Simulation summary

At the r²SCAN level, Na7NbP4 (Pmn21) shows a Nb–P nearest-neighbor distance of 2.39 angstrom and a Na–P nearest-neighbor distance of 2.79 angstrom. According to r²SCAN, CrBe12 intermetallic (I4/mmm) has an electron count per formula unit in the interstitial region of 13.34. At the r2SCAN+U level, Ba2La2NiTe2O12 (R-3) shows a net magnetic moment μ of 0.00 Bohr magnetons per atom. At the r2SCAN+rVV10 level, P4/nmm WO3(001) on P41212 MgAs4(100) shows a W_sep of 0.74 J/m^2, a shortest film–substrate distance of 2.01 angstrom and a potential step due to the interface dipole of 1.88 eV. According to HSE06, Mg3Pd6Ag2Au intermetallic (C2/m) has an electronic density of states near the Fermi level (within about 0.4 eV) of 0.213 states/eV per atom and an enthalpy of mixing ΔH_mix from the P4/mmm end members MgPd2Ag and MgPd2Au of -1.163 meV per atom. At the r2SCAN+rVV10 level, CaHfBi2 intermetallic (R3m) shows a wavelength at the reflectance minimum of 600 nm and a reflectance at the dip of 36 %. According to r²SCAN, Sc2NiSi (P21/m) has an absorptive part of the interband relative permittivity at 0.5 eV of 42, an absorptive part of the interband relative permittivity at 0.75 eV of 43, an absorptive part of the interband relative permittivity at 1 eV of 39, an absorptive part of the interband relative permittivity at 1.25 eV of 34, an absorptive part of the interband relative permittivity at 1.5 eV of 25 and an absorptive part of the interband relative permittivity at 2 eV of 17. According to r²SCAN, ordered Sc2Ge0.5Si0.5N (P-6m2) has a wavelength at the reflectance minimum of 650 nm and a reflectance at the dip of 50 %. At the PBEsol level, a neutral Br vacancy (next to 1 Ca and 2 Pb) in a sheet of Ca2PbBr6 (27-atom cell) shows a total spin magnetic moment of the cell of 1 Bohr magnetons and a highest spin magnetic moment among all atomic sites of 0.171 Bohr magnetons. At the r²SCAN level, Cu9Fe9S16 (P-42m) shows a theoretical bandgap of 0.00 eV. According to r²SCAN, La2Ir4GeP3 (P-4m2) has a n(Ge 4s) per atom summed over filled states of 1.3, an occupied Ge 4s band centre relative to E_F of -9.44 eV, a n(Ge 4p) per atom summed over filled states of 2.7, an occupied Ge 4p band centre relative to E_F of -4.15 eV, a n(P 3p) per atom summed over filled states of 3.4 and an occupied P 3p band centre relative to E_F of -5.19 eV. At the HSE06 level, open-framework elemental silicon (Si24) (Cmcm) ([010]–[001] shear strain: +1.12%) shows a lowest optical phonon frequency at Γ (imaginary shown as negative) of 61.19 cm-1. At the r2SCAN+rVV10 level, Cs4RbBr5 (I4/mmm) shows a conduction-band effective mass of 0.39 m₀. According to r2SCAN, against HSE06's band edges, a substitutional iron impurity at the germanium site (Fe_Ge) in ordered BeGe0.5Si0.5N2 (I-4) has a donor ionisation energy (E_C − E_D) of 3.26 eV, an acceptor CTL w.r.t. VBM of 1.91 eV and a deepest defect energy level (above the VBM or below the CBM, whichever is closer) of 1.91 eV. At the r²SCAN level, manganese chromium vanadium selenide (MnCrVSe4) (Cm) (at 300 kelvin) (remark: metallic, and in good metals electrons carry most of the heat; the lattice part leaves out scattering by electrons, so may be too high) shows an a-axis κ_ph within one 100 nm crystallite of 2.2 W/(m K), an intragranular κ_lat along the b axis (grain size 100 nm) of 3.1 W/(m K) and a phonon thermal conductivity in the c direction inside one 100 nm grain of 1.9 W/(m K). At the r²SCAN level, ThRh2 intermetallic (P6_3/mmc) shows a maximum phonon frequency of 157 cm-1, an average phonon frequency of 101 cm-1, a Debye temp. (from avg. phonon frequency) of 193 K, a widest phononic band gap of 0 cm-1, a zero-point energy of 18.7 meV per atom and a c_v at 298 K of 0.167 kJ/(kg K). At the r2SCAN+rVV10 level, amorphous Ge13Se65Te22 (remark: a learned potential made the glass) shows a static dielectric constant (electronic + ionic) of 13.3. At the PBE+U level, α-manganous sulfide (Fm-3m) shows a formation energy from the elements of -0.96 eV atom⁻¹. Measurements on it find a formation enthalpy of -213.8 kJ/mol (alabandite, 298.15 K). According to r²SCAN, strontium aluminum germanide (Sr4AlGe3) (Pmm2) has a wavelength at the reflectance minimum of 410 nm and a reflectance at the dip of 40 %. At the r2SCAN+rVV10 level, Si2O(PO4)2 (P1) shows an atomic volume of 12.5 A^3/atom. According to PBEsol, Mg4ZnCd3Hg4 (P-43m) has a lowest optical phonon frequency at Γ (imaginary shown as negative) of 24.03 cm-1. According to r²SCAN, Tutton salt Rb2Mg(SO4)2·6H2O has a conduction-band effective mass of 0.52 m₀. At the HSE06 + spin-orbit coupling level, silver niobium sulfide (AgNbS3) (Cmcm) shows a Seebeck coefficient S_a of the undoped material at room temperature of -85 μV K⁻¹, a Seebeck coefficient S_a of the undoped material at 600 K of -36 μV K⁻¹, a Seebeck coefficient S_a of the undoped material at 900 K of -27 μV K⁻¹, a thermopower S (undoped, b direction, 300 K) of -122 μV K⁻¹, a thermopower S (undoped, b direction, 600 K) of -58 μV K⁻¹ and a thermopower S (undoped, b direction, 900 K) of -29 μV K⁻¹. According to HSE06 + spin-orbit coupling, electrons in K2U2O7 (P21/c) has an absolute Seebeck coefficient S(T = 600 K) at doping level N = 1e+18 cm⁻³ of -676 μV K⁻¹, an absolute Seebeck coefficient S(T = 600 K) at doping level N = 1e+19 cm⁻³ of -478 μV K⁻¹, an absolute Seebeck coefficient S(T = 600 K) at doping level N = 1e+20 cm⁻³ of -281 μV K⁻¹ and an absolute Seebeck coefficient S(T = 600 K) at doping level N = 1e+21 cm⁻³ of -95 μV K⁻¹.